Crystal & Symmetry & Theory & Result \\
\hline
ZnV$_2$C MAX phase & - & r2SCAN meta-GGA & cell volume V 94.32 Å³; number of formula units Z 2 \\
Co$_5$NiMgO$_{12}$ & No. 1 & r2SCAN+U+rVV10 & volume of the unit cell 185.2 Å³; number of atoms in the cell 19; volume per atom 9.750 Å³ \\
kesterite Cu2CdSnSe4 & I-4 & PET-MAD-S 1.6 (machine-learned potential) & volume of the unit cell 393.5 Å³; number of formula units Z 2 \\
GaAgTe$_2$ & No. 122 & r2SCAN+rVV10 & unit cell volume (16 atoms) 482.4 Å³ \\
Y$_6$SiGe$_5$ & No. 5 & GAM & unit cell volume 538.7 Å³; number of formula units Z 2 \\
2H-Si & - & GGA-PBEsol & volume of the unit cell 80.13 Å³; number of atoms in the cell 4 \\
Ag$_2$MgF$_8$ & No. 97 & r2SCAN meta-GGA & cell volume V 279.9 Å³; number of formula units Z 2 \\
B2 RhGa & Pm-3m & PET-OMat-S (machine-learned potential) & unit-cell volume 28.07 Å³; number of atoms in the cell 2 \\
GeSi$_2$O$_6$ & No. 5 & rigid-ion Morse (force field) & unit cell volume (Z = 2) 247.3 Å³ \\
Cu$_3$K$_2$RbAs$_2$ & No. 166 & r2SCAN meta-GGA & volume of the unit cell (hexagonal axes, Z = 3) 600.9 Å³; volume per atom 25.04 Å³ \\
ScZn2 & P6/mmm & r2SCAN meta-GGA & unit cell volume (Z = 1) 51.30 Å³ \\
SnVGe2 & P-4m2 & LAK & unit cell volume 111.5 Å³; number of formula units Z 1; volume per atom 27.87 Å³ \\
AlAg$_3$CuTi & No. 38 & r2SCAN meta-GGA & cell volume 187.5 Å³; number of formula units Z 2; volume per atom 15.62 Å³ \\
SnPbSb$_2$ & No. 187 & PET-MAD-S 1.6 (machine-learned potential) & volume of the unit cell 146.4 Å³; number of atoms in the cell 4 \\
alpha-Bi$_2$Mg$_3$ & - & r2SCAN meta-GGA & unit cell volume (5 atoms) 139.6 Å³ \\
Be$_2$HgCd$_2$Te$_5$ & No. 160 & r2SCAN meta-GGA & cell volume V (hexagonal axes, 30 atoms) 902.5 Å³ \\